{"formula": "Ga2TeS4", "sg": "I4/m", "case": "S vacancy, in the growth that favours it most", "xc": "r2SCAN+rVV10 with HSE06 band edges", "formation energy with Fermi level at valence band top (charge +2) [eV]": 1.28, "formation energy with Fermi level at valence band top (charge +1) [eV]": 2.42, "formation energy with Fermi level at valence band top (charge 0) [eV]": 2.09, "formation energy with Fermi level at valence band top (charge -1) [eV]": 2.95, "formation energy with Fermi level at valence band top (charge -2) [eV]": 5.93, "formation energy with Fermi level at valence band top (charge -3) [eV]": 8.58}
{"formula": "intermetallic Rh4NiAg5", "sg": "P3m1", "xc": "PET-OMat-S (machine-learned potential)", "bulk modulus [GPa]": 140}